Ca2VCl6 (space group C2/m), scheme: MBD-FI, parts: layers by HSE06 without dispersion (on r2SCAN+U+rVV10's structures) => E_exf (HSE06, no dispersion) -1.6 meV Å⁻²
CuIn3P2Te2 (space group P-4m2) by Boltzmann equation in r2SCAN => Wigner coherence term as a fraction of the total lattice thermal conductivity at room temperature (r2SCAN, Boltzmann transport) 0.41 %, κ_L anisotropy (max/min) at room temperature from the r²SCAN phonon BTE 1.67, lattice thermal conductivity along the least conductive direction at room temperature (BTE, r2SCAN) 7.76 W/(m·K), average frequency-normalised phonon linewidth at room temperature (Boltzmann transport, r2SCAN) 0.74 %, average lattice thermal conductivity at room temperature (r2SCAN) 11.23 W/(m·K)
CsCuRu2O8 (space group R-3) by r2SCAN+U => magnitude of C_Q(Cu) 2.59 MHz, max. NQR freq. (Cu) 1.29 MHz, principal component of the electric field gradient at the ruthenium site 5.16 ×10²¹ V/m², Ru quadrupolar asymmetry parameter η_Q 0.00, magnitude of C_Q(Ru) 57.4 MHz, max. NQR freq. (Ru) 17.2 MHz
amorphous tantalum niobium oxide (Nb/(Ta+Nb) = 0.24) by r2SCAN+rVV10 (remark: a learned potential made the glass) => harmonic lattice specific heat C_V at 100 K 0.140 J g⁻¹ K⁻¹, harmonic lattice specific heat C_V at 150 K 0.206 J g⁻¹ K⁻¹, harmonic lattice specific heat C_V at 200 K 0.256 J g⁻¹ K⁻¹, harmonic lattice specific heat C_V at 250 K 0.294 J g⁻¹ K⁻¹, harmonic lattice specific heat C_V at room temperature 0.323 J g⁻¹ K⁻¹, harmonic lattice specific heat C_V at 400 K 0.361 J g⁻¹ K⁻¹
Ag2W2O7 (space group P-1) by DFT (r2SCAN) => elastic modulus c11 165 GPa, elastic modulus c12 39.6 GPa, elastic modulus c13 62.6 GPa, elastic modulus c22 75.0 GPa, elastic modulus c23 60.4 GPa, elastic modulus c33 115 GPa
Ti6Ta2Mo (space group P-3), (0001) surface, 11.2 Å film by N12 => workfunction 3.1 eV
Cd2ZnSe2S (space group Cmc2_1) by r2SCAN+SOC => thermopower of the undoped material at 900 K assuming DOS-proportional scattering -815 μV K⁻¹
Ga4SbBi3 (space group P-43m) by SCAN => electronic density of states near the Fermi level (within about 0.2 eV) 0.078 states/eV per atom
Mg3MoB8 (space group P6/mmm) by anisotropic Eliashberg theory in r2SCAN => superconducting transition temperature from anisotropic Eliashberg theory with the r2SCAN functional 33.0 K
wurtz-stannite Li2CdSiS4, 300 K by DFT (r2SCAN) => lattice thermal conductivity along the a axis within a single 100 nm grain 3.0 W/(m·K), lattice thermal conductivity κ_L of an individual 100 nm crystallite along the b axis 1.5 W/(m·K), lattice thermal conductivity κ_L of an individual 100 nm crystallite along the c axis 2.5 W/(m·K)
orthorhombic PrCrO3 by r2SCAN+U => mean atoms-in-molecules (AIM) basin volume for Pr 16.1 Å^3, mean atoms-in-molecules (AIM) basin volume for Cr 7.4 Å^3, mean atoms-in-molecules (AIM) basin volume for O 11.6 Å^3
hexagonal boron nitride (0001)/monolayer hafnium diselenide by r2SCAN+rVV10 (remark: an idealized interface; this method failed its lab check) => inverse interfacial capacitance density at fixed ionic positions 8.3 m²/F, interface contribution to EOT (frozen ions) 2.9 angstrom
Ni6ZnAl (space group P4/mmm) by DFT (r2SCAN) => bare plasma frequency ω_pl 4.94 eV, Fermi velocity v_F (rms) 4.30 ×10⁵ m/s, ρλ 9.81 ×10⁻¹⁶ Ω m², minimum plasma energy ħω_p 4.72 eV, ω_p,max 5.05 eV, figure of merit ρλ along the optimal transport axis 9.55 ×10⁻¹⁶ Ω m²
UNi2Al3 (space group Cmmm) by DFT (PBEsol) => a-axis length 5.123 angstrom, b lattice parameter 8.869 angstrom, unit-cell edge length c 3.997 angstrom
Sr2CoCuP2 (space group P-6m2), neutral Sr-site vacancy, 24-atom supercell, elemental reference states by DFT (PBEsol) (remark: doubtful) => formation enthalpy 3.5 eV
BiSb3Se6 (space group P2_1/m) by r2SCAN+rVV10 => mass density 6.23 g/cm3, decomposition energy (negative if stable) 4 meV atom⁻¹, cohesive energy of the solid 3.04 eV per atom
BaEuZn2O2Se2 (space group P3m1) by DFT (r2SCAN) => net magnetization 0.9 Bohr magnetons per atom
chalcopyrite CdGeP2 (space group I-42d) by DFT (r2SCAN) => dE_g/dT at room temperature -0.34 meV/K, zero-point renormalization of the band gap -79 meV, band-gap renormalisation ΔE_g at room temperature -139 meV, temperature-induced bandgap shift from 0 K to 300 K -60 meV, average electronic contribution to the dielectric constant 10.80; vs experiment: electronic permittivity = 9.85 (chalcopyrite)
CaHfNi2Al4 (space group Amm2) by DFT (r2SCAN) => mean atoms-in-molecules (AIM) basin volume for Ca 12.5 Å^3, mean atoms-in-molecules (AIM) basin volume for Hf 16.8 Å^3, mean atoms-in-molecules (AIM) basin volume for Ni 26.1 Å^3, mean atoms-in-molecules (AIM) basin volume for Al 12.6 Å^3
KLiZn2Cl6 (space group C2/c) by r2SCAN+rVV10 => shortest Zn–Cl bond length 2.24 angstrom, shortest Li–Cl bond length 2.31 angstrom, shortest K–Cl bond length 2.97 angstrom
ScB3N4 (space group P-4m2) by PET-OMat-S (machine-learned potential) => cell volume per atom 8 Å^3/atom
Ba6Os2ON6 (space group R-3) by DFT (r2SCAN) => one-dimensional rms displacement of Ba atoms at 298 K 0.107 angstrom, one-dimensional rms displacement of Os atoms at 298 K 0.083 angstrom, one-dimensional rms displacement of O atoms at 298 K 0.109 angstrom, one-dimensional rms displacement of N atoms at 298 K 0.118 angstrom
Zr4Fe2Ni2Bi3Sb (space group C2) by M05-2X => computed minimum vertical band gap 3.171 eV
Ge3N4 (space group P31c), As substitutional on Ge, equilibrated with the material's decomposition phases, lattice site 6c (0.08, 0.51, 0) by r2SCAN with HSE06 band edges (remark: further charges may be stable) => formation energy in the +1 charge state with the Fermi level at the valence band maximum -0.13 eV, formation energy in the -1 charge state with the Fermi level at the valence band maximum 6.25 eV